{"compound": "NiLuLiSi", "space_group": "F-43m", "method": "MACE-MPA-0 (machine-learned potential)", "unit cell volume [Å³]": 232.5, "number of formula units Z": 4}
{"compound": "CuLaOS", "space_group": "P4/nmm", "method": "PBEsol", "unit cell volume [Å³]": 129.8, "number of formula units Z": 2}
{"compound": "GeSnO4", "space_group": "Cmmm", "method": "PBE", "unit cell volume [Å³]": 133.2, "number of atoms in the cell": 12, "volume per atom [Å³]": 11.10}
{"compound": "Zn3Cd2Se5", "space_group": "I-4m2", "method": "r2SCAN", "unit cell volume [Å³]": 500.8, "number of atoms in the cell": 20}
{"compound": "AgCsS", "space_group": "P63/mmc", "method": "LDA", "unit cell volume (6 atoms) [Å³]": 161.7}
{"compound": "delta-TiH2", "space_group": "Fm-3m", "method": "LDA", "unit cell volume (Z = 4) [Å³]": 81.82, "volume per atom [Å³]": 6.818}
{"compound": "CaBiS2Br", "space_group": "C2/m", "method": "r2SCAN", "unit cell volume [Å³]": 552.2, "number of atoms in the cell": 20, "volume per atom [Å³]": 27.61}
{"compound": "wurtzite-derived Zn2SbN3", "space_group": "Cmc21", "method": "r2SCAN", "unit cell volume (Z = 4) [Å³]": 309.8, "volume per atom [Å³]": 12.91}
{"compound": "CuSnPF", "space_group": "P4/mmm", "method": "PBE", "unit cell volume [Å³]": 71.24, "number of formula units Z": 1}
{"compound": "ThCs2O3", "space_group": "Cmc21", "method": "r²SCAN+rVV10", "unit cell volume (24 atoms) [Å³]": 591.4}
{"compound": "Ni3W2Si", "space_group": "P63/mmc", "method": "r²SCAN+rVV10", "unit cell volume [Å³]": 142.7, "number of formula units Z": 2, "volume per atom [Å³]": 11.89}
{"compound": "CdSn", "space_group": "Pm-3m", "method": "LDA", "unit cell volume (Z = 1) [Å³]": 46.71}